Calculated properties

r²SCAN+D4, harmonic, at constant volume gives Cd3I2 (No. 12) a molar heat capacity at constant volume at 298 K (harmonic, r²SCAN) of 123.0 J/(mol K).
r²SCAN, harmonic, at constant volume gives monoclinic SnLi2O3 (No. 15) (element: Li) a molar heat capacity at constant volume at 298 K (harmonic, r²SCAN) of 116.4 J/(mol K).
r²SCAN+rVV10, harmonic, at constant volume gives Zr2BiO2 (No. 139) a molar heat capacity at constant volume at 298 K (harmonic, r²SCAN) of 106.5 J/(mol K).
r²SCAN, harmonic, at constant volume gives RhGa2ScO6 (No. 164) a molar heat capacity at constant volume at 298 K (harmonic, r²SCAN) of 183 J/(mol K).
r²SCAN, harmonic, at constant volume predicts that InNiDy (No. 189) (element: Ni) has a molar heat capacity at constant volume at 298 K (harmonic, r²SCAN) of 72.6 J/(mol K).
r²SCAN, harmonic, at constant volume gives B2 RhY (No. 221) a molar heat capacity at constant volume at 298 K (harmonic, r²SCAN) of 48.2 J/(mol K).
r²SCAN, harmonic, at constant volume predicts that LiSr2GaAs2F2 (P-4m2) has a molar heat capacity at constant volume at 298 K (harmonic, r²SCAN) of 182.4 J/(mol K).
r²SCAN+rVV10, harmonic, at constant volume gives ordered CdTe0.75Se0.25 (No. 215) a molar heat capacity at constant volume at 298 K (harmonic, r²SCAN) of 48.6 J/(mol K).
r²SCAN, harmonic, at constant volume gives Zr3Sc (No. 194) a molar heat capacity at constant volume at 298 K (harmonic, r²SCAN) of 95.6 J/(mol K).
r²SCAN, harmonic, at constant volume predicts that AlPO4 (No. 2) has a molar heat capacity at constant volume at 298 K (harmonic, r²SCAN) of 89.4 J/(mol K). When AlPO4 (berlinite, P3121) is measured, the heat capacity is 93.2 J/(mol K) (single crystal, 298 K).
r²SCAN+rVV10, harmonic, at constant volume predicts that Be2HgTe3 (No. 31) has a molar heat capacity at constant volume at 298 K (harmonic, r²SCAN) of 133.2 J/(mol K).
r²SCAN, harmonic, at constant volume predicts that K2AgAlAs2 (Ibam) has a molar heat capacity at constant volume at 298 K (harmonic, r²SCAN) of 142.8 J/(mol K).
r²SCAN, harmonic, at constant volume gives ScPdAg2 (I4/mmm) a molar heat capacity at constant volume at 298 K (harmonic, r²SCAN) of 96.0 J/(mol K).
r²SCAN, harmonic, at constant volume gives CuGeAs2 (I-42d) a molar heat capacity at constant volume at 298 K (harmonic, r²SCAN) of 93.6 J/(mol K).
r²SCAN, harmonic, at constant volume gives γ-Ge3N4 (Fd-3m) a molar heat capacity at constant volume at 298 K (harmonic, r²SCAN) of 115.5 J/(mol K).
r²SCAN, harmonic, at constant volume gives wolframite-type NbScO4 a molar heat capacity at constant volume at 298 K (harmonic, r²SCAN) of 111.6 J/(mol K).
r²SCAN, harmonic, at constant volume predicts that Zn4Pd4Gd3 (No. 71) has a molar heat capacity at constant volume at 298 K (harmonic, r²SCAN) of 266 J/(mol K).
r²SCAN, harmonic, at constant volume predicts that MoAl2O6 (No. 136) has a molar heat capacity at constant volume at 298 K (harmonic, r²SCAN) of 153.9 J/(mol K).
r²SCAN, harmonic, at constant volume predicts that Pt8PrP2 (No. 12) has a molar heat capacity at constant volume at 298 K (harmonic, r²SCAN) of 258 J/(mol K).
r²SCAN, harmonic, at constant volume predicts that Sn8PdNi7 (No. 2) has a molar heat capacity at constant volume at 298 K (harmonic, r²SCAN) of 379 J/(mol K).
r²SCAN, harmonic, at constant volume gives Sn2CaO5 (No. 55) a molar heat capacity at constant volume at 298 K (harmonic, r²SCAN) of 153.6 J/(mol K).
r²SCAN, harmonic, at constant volume gives Ir8Ta5Ti3Li3Si8 (No. 38) a molar heat capacity at constant volume at 298 K (harmonic, r²SCAN) of 591 J/(mol K).
r²SCAN, harmonic, at constant volume gives Ti2ZnN3 (No. 160) a molar heat capacity at constant volume at 298 K (harmonic, r²SCAN) of 114.6 J/(mol K).
r²SCAN, harmonic, at constant volume gives AgThNTe (P4/nmm) a molar heat capacity at constant volume at 298 K (harmonic, r²SCAN) of 90.4 J/(mol K).
r²SCAN, harmonic, at constant volume gives Na4SrC3N6 (No. 229) a molar heat capacity at constant volume at 298 K (harmonic, r²SCAN) of 260 J/(mol K).
r²SCAN, harmonic, at constant volume gives SrGe(BO3)2 (R-3) a molar heat capacity at constant volume at 298 K (harmonic, r²SCAN) of 154 J/(mol K).
r²SCAN, harmonic, at constant volume predicts that GaCuMgLi (No. 216) has a molar heat capacity at constant volume at 298 K (harmonic, r²SCAN) of 89.6 J/(mol K).
r²SCAN, harmonic, at constant volume gives CrScC2 (No. 194) a molar heat capacity at constant volume at 298 K (harmonic, r²SCAN) of 70.8 J/(mol K).